DFT results

crystal & symmetry & system & method & remark & result & measured \\
\hline
rhombohedral Ca-Mg-Al compound Ca$_{2}$MgAl$_{3}$ & R$\bar{3}$m & - & DFT-r2SCAN & - & theoretical band gap 0.00 eV & - \\
BeHI & Pna21 & - & r²SCAN+rVV10 & - & formation energy -0.34 eV/atom & - \\
ScC2N3Te & Pmma & - & r²SCAN+rVV10 & without LO-TO splitting & highest zone-center phonon frequency 2323 cm-1 & - \\
CsTaVO5 & C2/m & - & DFT-r2SCAN & - & shear modulus 36.6 GPa; Young's modulus 93 GPa & - \\
PCl3 & P-1 & - & r²SCAN+D4 & - & density 2.02 g/cm³ & - \\
Sc3PtO & Pm-3m & no spin & DFT-r2SCAN & - & formation energy -1.86 eV/atom & - \\
CuTh2(PO4)3 & C2/c & - & DFT-r2SCAN & - & lattice thermal conductivity in its best direction at 300 K by the Boltzmann equation in r2SCAN 1.49 W/(m K); free path beyond which half of the heat is carried at 300 K by the Boltzmann equation in r2SCAN 4.0 nm; mean lattice thermal conductivity with one isotope of each element at 300 K by the Boltzmann equation in r2SCAN 1.36 W/(m K); share of the heat-carrying phonons' scattering that is by four-phonon collisions at 300 K by the Boltzmann equation in r2SCAN 28 % & - \\
tetragonal Ba$_{2}$H$_{2}$ICl & P4mm & - & r²SCAN+rVV10 & - & formation energy -1.66 eV/atom & - \\
orthorhombic hafnium iron silicide Hf$_{2}$FeSi$_{2}$ & Immm & - & DFT-r2SCAN & - & net magnetic moment 0.00 μB/atom & - \\
FeMo2O4 & Cmcm & - & r²SCAN+U & - & net magnetic moment 0.00 μB/atom & - \\
monoclinic KSiHSe & C2/m & - & DFT-r2SCAN & - & density 2.68 g/cm³; energy above competing phases 42 meV/atom; cohesive energy 3.28 eV/atom & - \\
quartz (SiO$_{2}$) & P3$_{2}$21 & +1.2% biaxial strain parallel to (0001) & DFT-PBEsol & - & static dielectric constant 4.6 & unstrained SiO2 (quartz, P3121): static permittivity 4.68 (single crystal) \\
gallium selenide GaSe & - & sheet, 180°-twisted bilayer, Se-on-Se stacking & LDA (VWN) & - & theoretical smallest direct gap 1.622 eV & - \\
chalcopyrite CuAlSe$_{2}$ & - & - & PET-OMAD-S (machine-learned potential) & - & bulk modulus 70 GPa & bulk modulus 84 GPa (chalcopyrite) \\
tetragonal LaOI & P4/nmm & - & r²SCAN+rVV10 & - & static dielectric constant 11.9 & - \\
trigonal magnesium aluminum selenide MgAl$_{2}$Se$_{4}$ & P3m1 & - & HSEsol & - & formation energy -1.11 eV/atom & - \\
InSiI5 & P1 & - & r²SCAN+rVV10 & - & volume 42.4 Å³/atom & - \\
B2 ScMg & - & - & PBEsol with the coupling to phonons & - & Sommerfeld coefficient γ 8.54 mJ/(mol K²) & - \\
rhombohedral zirconium ruthenium nitride ZrRuN$_{2}$ & R$\bar{3}$m & (11$\bar{2}$0) face, thickness t = 9.9 Å & DFT-PBEsol & - & mean distance to the nearest neighbour 2.111 Å; distance between the film's outermost nuclei 8.181 Å; shortest distance between two atoms 2.061 Å & - \\
monoclinic lithium zirconium chloride LiZrCl$_{4}$ & P2/m & - & HSE06+D3 & - & theoretical band gap 1.15 eV & - \\
triclinic cesium thallium titanium oxide CsTl$_{3}$TiO$_{4}$ & P1 & - & HSEsol & - & formation energy -1.61 eV/atom & - \\
hexagonal titanium palladium germanide TiPdGe & P$\bar{6}$2m & (10$\bar{1}$0) face, thickness t = 9.5 Å & PET-OMAD-S (machine-learned potential) & - & surface energy 1.89 J/m2 & - \\
cubic Fe-Co-Be compound FeCo$_{2}$Be & Fm$\bar{3}$m & - & DFT-r2SCAN & - & largest atomic moment 2.74 μB; magnetisation 1.48 T; size of the spin polarisation at Fermi level 44 %; lead of parallel spins over the best other order 120 meV per magnetic atom & - \\
monoclinic ordered ZrSe$_{1.5}$S$_{1.5}$ & Pm & sheet, 2-layer slab & PET-OMat-S+D3(BJ) (machine-learned potential) & - & cleavage energy 0.39 J/m2 & - \\